At the r2SCAN+rVV10 level, RbTl₂NpCl₆ [R3] shows an energy above hull of 67 meV/atom, a cohesive energy of 3.74 eV/atom, a density of 4.62 g/cm³ and a formation energy with spin-orbit coupling of -1.849 eV/atom.
According to PET-OMat-S (machine-learned potential), Fe₃Al₂Ge [P3̄m1] (using the Fe₃Al₂Si cell parameters) (remark: without LO-TO splitting) has a highest zone-center phonon of 392 cm⁻¹.
According to r2SCAN meta-GGA, Eu₇Cl₂F₁₂ [P6̄] (at T = 300 K) has a lattice thermal conductivity of 1.3 W/(m K), an isotopically pure lattice thermal conductivity of 1.3 W/(m K), a lattice thermal conductivity in 100 nm grains of 1.1 W/(m K), a lattice thermal diffusivity of 0.54 mm²/s, an isochoric heat capacity of 2.38 MJ/(m³ K) and a heat capacity weighted anharmonic linewidth percent of frequency of 5.1.
According to rVV10, HfSn₂S₆ [R3̄] (under an applied pressure of 2 GPa) has a lowest optical phonon at the zone centre (negative if imaginary) of 17.61 cm⁻¹.